When tetragonal SrCaBi6 (#123) is calculated with r2SCAN+rVV10, the unit cell volume is 247.2 Å³ and the number of formula units Z is 1.

When monoclinic NbP2 (#12) is calculated with r2SCAN, the unit cell volume (12 atoms) is 192.5 Å³.

We ran PBEsol on S-MgCuAl2 and found that its volume of the unit cell is 259.8 Å³ and its number of atoms in the cell is 16.

We ran SevenNet-0+D3(BJ) (machine-learned potential) on triclinic Li4SiGe3O10 (#1) and found that its volume of the unit cell is 222.1 Å³, its number of formula units Z is 1 and its volume per atom is 12.34 Å³.

We ran N12 on SrMg2H6 (P4/mmm) and found that its conventional cell volume is 110.2 Å³ and its number of formula units Z is 1.

We ran PBEsol on tetragonal NaBiV2O6 (#107) and found that its unit-cell volume is 250.8 Å³, its number of atoms in the cell is 20 and its volume per atom is 12.54 Å³.

When tetragonal BaCuSnO4 (#107) is calculated with PET-OMAD-S (machine-learned potential), the unit cell volume (Z = 2) is 188.5 Å³.

We ran PET-OMat-S (machine-learned potential) on Ta6V7 (R-3m) and found that its cell volume (hexagonal axes) is 614.7 Å³, its number of atoms in the cell is 39 and its volume per atom is 15.76 Å³.

When orthorhombic K2P3 (#69) is calculated with r2SCAN+rVV10, the volume of the conventional unit cell is 1118 Å³ and the number of formula units Z is 8.

We ran r2SCAN+rVV10 on orthorhombic LaCuMgSeS2 (#63) and found that its unit cell volume is 484.1 Å³ and its number of formula units Z is 4.

When ZnSiSe3 (R-3) is calculated with rVV10, the conventional cell volume (hexagonal axes, Z = 6) is 673.8 Å³ and the volume per atom is 22.46 Å³.

We ran SevenNet-0 (machine-learned potential) on monoclinic La4O4TeSe (#10) and found that its conventional cell volume (10 atoms) is 219.7 Å³.

We ran PBEsol on trigonal NiHgAsBr (#156) and found that its unit cell volume (4 atoms) is 89.41 Å³ and its volume per atom is 22.35 Å³.

When Ba2GeI6 (R-3m) is calculated with optB88-vdW, the volume of the unit cell (hexagonal axes, 27 atoms) is 1185 Å³.

When orthorhombic ScNiIn2 (#63) is calculated with r2SCAN, the cell volume is 303.5 Å³, the number of formula units Z is 4 and the volume per atom is 18.97 Å³.

When Pd3Ag2Pb (Cmmm) is calculated with optB88-vdW, the cell volume V is 213.1 Å³ and the number of formula units Z is 2.